When orthorhombic Y4PdGa3 (space group Pmm2, no. 25) is calculated with r²SCAN, the density ρ is 5.91 g/cm^3, the ΔE vs. competing phases is 48 meV per atom, the cohesive energy is 4.40 eV per atom and the density of states at the Fermi level is 0.78 per eV per atom.